First-principles data

formula  symmetry  method  result
germanium carbide  Cmc2_1, no. 36  PET-OMat-S (machine-learned potential)  cell volume V (Z = 12) 292.8 Å³
NaYBi  I4/mmm, no. 139  revPBE  cell volume V 366.2 Å³; number of formula units Z 4